We ran r²SCAN+rVV10 on cubic KLiSiF₆ (space group F4̄3m, no. 216) and found that its volume of the conventional unit cell (Z = 4) is 430.6 Å³. We ran r2SCAN on Ge3Si (space group P-6m2) and found that its unit cell volume is 176.0 Å³, its number of atoms in the cell is 8 and its volume per atom is 22.00 Å³. We ran HSE06 on orthorhombic SrMoO₃ (strontium molybdenum trioxide) (space group Imma, no. 74) and found that its unit-cell volume is 246.8 Å³, its number of atoms in the cell is 20 and its volume per atom is 12.34 Å³. When tetragonal Ba₂MnTaO₆ (space group P4/mmm, no. 123) is calculated with PBE, the unit cell volume (Z = 1) is 137.1 Å³ and the volume per atom is 13.71 Å³. We ran LAK on tetragonal MgCd₂Sn (space group P4/mmm, no. 123) and found that its volume of the conventional unit cell (4 atoms) is 97.07 Å³. We ran PBEsol on tetragonal FeIr₄Cd₃ (space group P4/mmm, no. 123) and found that its cell volume V (Z = 1) is 123.3 Å³. When trigonal Nb₄Mo₃Ni₂ (space group P3̄m1, no. 164) is calculated with r2SCAN, the volume of the unit cell (Z = 1) is 141.1 Å³ and the volume per atom is 15.68 Å³. When TmNi2B2C (space group I4/mmm) is calculated with r²SCAN+D4, the unit cell volume is 124.8 Å³ and the number of formula units Z is 2. When bismuthinite (bismuth sulphide) (space group Pnma, no. 62) is calculated with r²SCAN+rVV10, the conventional cell volume is 501.8 Å³ and the number of formula units Z is 4. We ran r2SCAN on AgAlSe2 (space group R-3m) and found that its cell volume (hexagonal axes) is 278.1 Å³ and its number of atoms in the cell is 12. We ran LDA on trigonal CsNa₂Li₃Bi₂ (space group P3m1, no. 156) and found that its cell volume is 239.9 Å³ and its number of atoms in the cell is 8. We ran r²SCAN+rVV10 on Y2CuZnSb2O2 (space group P-4m2) and found that its volume of the unit cell is 150.1 Å³ and its number of formula units Z is 1. We ran MACE-MPA-0 (machine-learned potential) on Pt5Cu (space group C2/m) and found that its unit cell volume is 181.2 Å³ and its number of atoms in the cell is 12. When monoclinic ZnSe₂O₅ (zinc diselenite) (space group C2/c, no. 15) is calculated with SevenNet-l3i5 (machine-learned potential), the volume of the unit cell (Z = 4) is 455.1 Å³ and the volume per atom is 14.22 Å³. When monoclinic Nb₂VS₆ (space group Cm, no. 8) is calculated with HSE06+D3(BJ), the unit-cell volume (Z = 2) is 320.8 Å³. We ran LDA on Ca2Cu3O4Cl2 (space group I4/mmm) and found that its conventional cell volume (22 atoms) is 324.5 Å³.